| Crystal | Space group | Theory | Result |
|---|---|---|---|
| Pd2GaSn | P2_1 | DFT (r2SCAN) | cell volume (8 atoms) 133.5 Å³ |
| InGaAlN3 | P3m1 | PET-OMAD-S (machine-learned potential) | unit cell volume (12 atoms) 148.8 Å³ |